DFT (r2SCAN) predicts that Ca2MgPd4Si3 (P-4m2) has a real relative permittivity (n² − k²) at 633 nm of -10 and an imaginary permittivity ε″ at 633 nm of 11.